formula & space group & system & theory & result \\
\hline
Ga2 In2 P3 Sb1 & P1 & neutral vacancy on the P sublattice (next to 2 Ga and 2 In), vs. pure elements, 32 atoms/cell & HSE06 hybrid DFT & E$_f$ 2.4 eV \\
intermetallic La$_2$Ag$_6$In & P-3m1 & - & r2SCAN meta-GGA & free-carrier plasma frequency 3.79 eV; Fermi velocity v$_F$ (rms) 4.96 ×10⁵ m/s; ρ$_0$ × λ 18.7 ×10⁻¹⁶ Ω m²; minimum plasma frequency 3.60 eV; Drude plasma energy (maximum over directions) 4.15 eV; best-axis ρλ 17.8 ×10⁻¹⁶ Ω m² \\